First-principles data

1. Sn2Rh2YMg (No. 164): MACE-MPA-0 (machine-learned potential) volume of the unit cell (Z = 1) 122.1 Å³
2. ordered Mg0.5Zn0.5In2O4 (No. 216): PET-OMat-S (machine-learned potential) volume of the unit cell (56 atoms) 742.3 Å³